DFT results

DFT-PBEsol run on Fr2CuF5 in P4/mmm (remark: doubtful; without LO-TO splitting) finished: top zone-centre optical mode = 503 1/cm
HISS run on RuNi3Al4 in P4/mmm finished: lowest optical phonon frequency at Γ (imaginary shown as negative) = 110.3 1/cm